Calculated properties

Task: estimate the r²SCAN result for cubic Ca₃Cu₆Si₂ (Im3̄m).
Answer: elastic constant (C11) 136 GPa, elastic constant (C12) 53.6 GPa and elastic constant (C44) 49.6 GPa

Task: estimate the r²SCAN result for orthorhombic CoPTa (Pnma).
Answer: elastic constant (C44) 152 GPa, elastic constant (C55) 139 GPa and elastic constant (C66) 160 GPa

Task: estimate the r²SCAN result for rhombohedral CdKN₃O₆ (R3).
Answer: elastic constant (C15) 0.0 GPa

Q: What does r²SCAN give for rhombohedral Cr₂HfMgS₆ (R3)?
A: The elastic constant (C15) is 0.1 GPa.